formula, symmetry, functional, energy above hull [meV/atom], cohesive energy [eV/atom], states at Fermi level [per eV per atom], unenhanced Sommerfeld coefficient [mJ/(mol K²)], density [g/cm³]
LaMgZn2Ga2, P-3m1, r2SCAN, 26, 2.85, 0.40, 5.64, 6.03